Calculations on rhombohedral sodium manganese tin iodide Na2MnSnI6 in R3, No. 146 with r2SCAN+U+rVV10 yield a formation energy of -0.95 eV per atom.
With r²SCAN, we obtain for LaRhPd in Imma a formation energy of -0.76 eV per atom.
Calculations on Ge4Si3C in Pm with MACE-MPA-0 (machine-learned potential) yield a formation energy of 0.24 eV per atom.
Calculations on tetragonal ordered Hf0.5Ti0.5Rh3 in P4/mmm, No. 123 with PET-OMat-S (machine-learned potential) yield a formation energy of -0.69 eV per atom.
With r²SCAN, we obtain for a random solid solution of Ni1.5Pd1.5B in Pnma, No. 62 a formation energy of -0.17 eV per atom.
Calculations on triclinic C10H17N3O6 in P-1, No. 2 with r2SCAN+rVV10 yield a formation energy of -0.26 eV per atom.
Calculations on tetragonal Ni-Rh-Ir-Ga compound NiRh4IrGa2 in P4/mmm, No. 123 with r²SCAN yield a formation energy of -0.31 eV per atom.
Calculations on a random solid solution of La2Sn1.8Zr0.2O7 in Fd-3m, No. 227 with r²SCAN yield a formation energy of -2.91 eV per atom.
Calculations on rhombohedral BaSiF in R-3m, No. 166 with r2SCAN+rVV10 (remark: doubtful: it includes the strain energy of another functional's geometry) yield a formation energy of -2.29 eV per atom.
With r²SCAN, we obtain for tetragonal Rh-Au-Al compound RhAu2Al6 in I4/mmm, No. 139 a formation energy of -0.56 eV per atom.
With vdW-DF-C09, we obtain for tetragonal titanium molybdenum nitride TiMo5N6 in I4/mmm, No. 139 (remark: doubtful: it includes the strain energy of another functional's geometry) a formation energy of -0.87 eV per atom.
Calculations on tetragonal Sr-Cu-Ag-Sn compound Sr2CuAg3Sn4 in P-4m2, No. 115 with r²SCAN yield a formation energy of -0.34 eV per atom.
Calculations on orthorhombic Sr2Zn4AlGaGe2 in Amm2, No. 38 with PET-OMat-S (machine-learned potential) yield a formation energy of -0.37 eV per atom.
With r²SCAN, we obtain for monoclinic Pb2YSbO6 in C2/c, No. 15 a formation energy of -2.07 eV per atom.
With r²SCAN, we obtain for monoclinic Cu2HgSnSe2S2 in C2, No. 5 a formation energy of -0.36 eV per atom.
With r²SCAN, we obtain for tetragonal palladium tin antimonide Pd5SnSb in P4/mmm, No. 123 a formation energy of -0.47 eV per atom.